Computed values

formula & symmetry & system & theory & ε$_{∞}$ (scissor-corrected to the HSE06 gap) & static dielectric constant with the band gap corrected to the HSE06 value \\
\hline
MgBe$_{3}$Te$_{4}$ & #121 & carriers: holes & PBEsol, with the gap widened to HSE06's & 6.3 & 8.2 \\